DyInIr (P-62m, No. 189)
functional: r2SCAN meta-GGA
small-sphere absorption in water over the 400–700 nm range: 15 μm²/μm³
small-sphere absorption in water over the 700–1350 nm range: 5.5 μm²/μm³

AlAu6Ga2 (C2/m, No. 12)
functional: r2SCAN meta-GGA
unscreened Drude plasma frequency ħω_p: 6.73 eV
smallest principal Drude plasma energy ħω_p: 6.19 eV
−ε1/ε2 at 633 nm: 1.1
solar-weighted absorptance of an optically thick sample: 24 %
T_lum (film thickness 10 nm): 23 %
hyperbolic window width: 0.00 eV